| Compound | Space group | System | Theory | Cleaving energy [J/m²] |
|---|---|---|---|---|
| NpOI | P4/nmm | sheet, 3 layers | r2SCAN+D3(BJ) | 0.3 |
| rhombohedral CaGe2As2 | R-3m | 2D sheet, number of layers: 1 | rVV10 | 0.7 |
| rhombohedral TiCl2 (titanium dichloride) | R3m | 2D sheet, 4 ML | r2SCAN+rVV10 | 0.3 |
| Hf2ZrTiS8 | Pm | sheet, 1 layer | rev-vdW-DF2 | 0.3 |